Calculated properties

When PbAuPr (P63/mmc, no. 194) is calculated with PET-OMat-S (machine-learned potential), the unit cell volume (Z = 2) is 161.2 Å³.
We ran DFT-PBE on VPbGe2 (P3m1, no. 156) (remark: doubtful) and found that its cell volume V is 284.3 Å³ and its number of atoms in the cell is 12.
We ran PET-MAD-S 1.6 (machine-learned potential) on Ag4ScCa2Ge3 (P-4m2, no. 115) and found that its volume of the unit cell (10 atoms) is 212.1 Å³.
We ran DFT (r2SCAN) on Zn3Ni2Gd4 (P2/m, no. 10) and found that its unit-cell volume is 188.0 Å³ and its number of formula units Z is 1.
We ran DFT (r2SCAN) on InGaAl2P4 (Pm) and found that its volume of the unit cell is 345.7 Å³ and its number of formula units Z is 2.
When Ga2BiSbO8 (Cmmm) is calculated with DFT-PBEsol, the unit-cell volume is 272.2 Å³ and the number of formula units Z is 2.
When Sn2O4Se (P2, no. 3) is calculated with r2SCAN+rVV10, the unit-cell volume (63 atoms) is 964.5 Å³.
We ran DFT-PBEsol on HgCdZnO3 (P1, no. 1) and found that its volume of the conventional unit cell (Z = 2) is 178.1 Å³ and its volume per atom is 14.84 Å³.
We ran r2SCAN+rVV10 on K3TlTiO2F4 (I4mm) and found that its unit cell volume (Z = 2) is 357.3 Å³.
We ran DFT (r2SCAN) on Ba2BiPuO6 (C2/m) and found that its unit-cell volume (20 atoms) is 338.2 Å³.
We ran DFT (LDA) on HfZrP2I2 (Pm) and found that its unit cell volume is 152.0 Å³ and its number of formula units Z is 1.
We ran DFT (r2SCAN) on RhPt3Si2 (P-4m2) and found that its unit cell volume is 90.36 Å³ and its number of formula units Z is 1.
We ran DFT-PBEsol on PbPt2Ti2Si (R3m, no. 160) and found that its unit cell volume (hexagonal axes) is 333.1 Å³ and its number of formula units Z is 3.
When delta-Ni2Al3 is calculated with EAM (force field), the unit cell volume is 78.66 Å³, the number of formula units Z is 1 and the volume per atom is 15.73 Å³.
When CsRbK2BeAs2 (R3m) is calculated with hybrid DFT (HSE06), the cell volume (hexagonal axes) is 804.5 Å³, the number of formula units Z is 3 and the volume per atom is 38.31 Å³.
We ran DFT-PBEsol on AgIrRu2 (Pmmm, no. 47) and found that its cell volume V (Z = 1) is 57.20 Å³.
When PdAgF4 (C2/m, no. 12) is calculated with DFT (r2SCAN), the unit cell volume (12 atoms) is 177.0 Å³.
When Cu2Ag3 (Fmmm, no. 69) is calculated with hybrid DFT (HSE06), the volume of the conventional unit cell is 309.4 Å³, the number of atoms in the cell is 20 and the volume per atom is 15.47 Å³.
We ran r2SCAN+rVV10 on BiDy2Rb3Te6 (C2/m, no. 12) and found that its unit cell volume (Z = 2) is 892.8 Å³.
When IrHf (P4/mmm, no. 123) is calculated with SevenNet-l3i5 (machine-learned potential), the unit cell volume (Z = 1) is 35.11 Å³.
When YGa7N8 (Cmmm) is calculated with SevenNet-0 (machine-learned potential), the cell volume V (32 atoms) is 332.6 Å³.
We ran hybrid DFT (HSE06) on ZnSiO3 (R3c, no. 161) and found that its cell volume V (hexagonal axes) is 251.3 Å³ and its number of atoms in the cell is 30.
When SnPbLi2S5 (P3m1, no. 156) is calculated with DFT (LDA), the cell volume V (9 atoms) is 173.4 Å³.
When hexagonal FeGe (P6/mmm) is calculated with PET-OMATPES (a learned potential that was trained on r2SCAN), at its own relaxed structure and not DFT's, the unit cell volume is 88.68 Å³, the number of atoms in the cell is 6 and the volume per atom is 14.78 Å³.
When V2Os (P-3m1) is calculated with DFT (r2SCAN), the unit cell volume (Z = 1) is 40.23 Å³.
We ran r2SCAN+D3(BJ) on TiBaSe3 (P4mm, no. 99) and found that its unit cell volume (Z = 1) is 128.1 Å³ and its volume per atom is 25.62 Å³.
When BaSnHf2O6 (P4/mmm) is calculated with SevenNet-0 (machine-learned potential), the unit-cell volume (Z = 1) is 145.4 Å³.
We ran hybrid DFT (HSE06) on Ca2Sn3O8 (R-3m) and found that its volume of the conventional unit cell (hexagonal axes, Z = 3) is 542.1 Å³.
We ran DFT (r2SCAN) on Os2Ru4Th3P6 (I4/mmm, no. 139) and found that its conventional cell volume (Z = 2) is 515.1 Å³.
When TiLaSi2 (Pmn21, no. 31) is calculated with DFT-PBE, the unit cell volume (Z = 2) is 160.2 Å³.
When FeSiO3 (C2/c) is calculated with r2SCAN+U, the cell volume is 431.2 Å³ and the number of atoms in the cell is 40.
We ran hybrid DFT (HSE06) on tetragonal YSi2 and found that its unit-cell volume is 229.1 Å³ and its number of atoms in the cell is 12.